TiP-type AsHf by r²SCAN with spin–orbit coupling (remark: The undoped crystal's own electrons and holes change the coefficient by 10 μV/K or more up to 10²¹ per cm³ at 300 K, up to 10²¹ at 600 K and up to 10²¹ at 900 K, and the second set's often at heavier doping and lower temperature too. Those values, of which some even have their sign reversed, hang on the overlap, and on giving electrons and holes the same relaxation time. r2SCAN can close a real gap. HSE06 gives these bands no gap) → Seebeck coefficient α at 300 K without doping -18 μV/K, Seebeck coefficient α at 600 K without doping -25 μV/K, Seebeck coefficient α at 900 K without doping -26 μV/K
monoclinic Ge2N2Sr3 (space group P21/m) by r²SCAN with spin–orbit coupling (remark: The undoped crystal's own electrons and holes change the coefficient by 10 μV/K or more up to 10²¹ per cm³ at 300 K, up to 10²¹ at 600 K and up to 10²¹ at 900 K, and the second set's often at heavier doping and lower temperature too. Those values, of which some even have their sign reversed, hang on the overlap, and on giving electrons and holes the same relaxation time. r2SCAN can close a real gap. HSE06 gives these bands no gap) → intrinsic Seebeck coefficient along the direction of highest electrical conductivity at 300 K -3 μV/K, intrinsic Seebeck coefficient along the direction of highest electrical conductivity at 600 K -7 μV/K, intrinsic Seebeck coefficient along the direction of highest electrical conductivity at 900 K -12 μV/K, 300 K undoped thermopower along the axis of second-highest σ 3 μV/K, 600 K undoped thermopower along the axis of second-highest σ 5 μV/K, 900 K undoped thermopower along the axis of second-highest σ 6 μV/K
orthorhombic AgInTe2 (space group Pna21) by r²SCAN with spin–orbit coupling (remark: The undoped crystal's own electrons and holes change the coefficient by 10 μV/K or more up to 10¹⁸ per cm³ at 600 K and up to 10¹⁹ at 900 K, and the second set's often at heavier doping and lower temperature too. Those values, of which some even have their sign reversed, hang on the gap, and on giving electrons and holes the same relaxation time. r2SCAN usually makes a gap too narrow. HSE06 gives these bands a gap of 0.85 eV) → undoped a-axis Seebeck coefficient at 300 K -513 μV/K, undoped a-axis Seebeck coefficient at 600 K -292 μV/K, undoped a-axis Seebeck coefficient at 900 K -197 μV/K, Seebeck coefficient Sb of the undoped material at 300 K -649 μV/K, Seebeck coefficient Sb of the undoped material at 600 K -328 μV/K, Seebeck coefficient Sb of the undoped material at 900 K -221 μV/K
monoclinic C4RhSc3 (space group C2/m) by r²SCAN with spin–orbit coupling (remark: The undoped crystal's own electrons and holes change the coefficient by 10 μV/K or more up to 10²¹ per cm³ at 300 K, up to 10²¹ at 600 K and up to 10²¹ at 900 K, and the second set's often at heavier doping and lower temperature too. Those values hang on the overlap, and on giving electrons and holes the same relaxation time. r2SCAN can close a real gap) → zero-doping Seebeck coefficient at 300 K in the third most conductive principal direction 2 μV/K, zero-doping Seebeck coefficient at 600 K in the third most conductive principal direction 10 μV/K, zero-doping Seebeck coefficient at 900 K in the third most conductive principal direction 20 μV/K